Calculated properties

r2SCAN+rVV10 run on glassy B37C8N25H30 (at.%, 2.038 g/cc) (remark: a learned potential made the glass) finished: pressure in the simulation cell = 4.8 GPa
r2SCAN+rVV10 run on glassy Si70N30 (2.320 g/cc) (remark: a learned potential made the glass) finished: pressure in the simulation cell = -4.5 GPa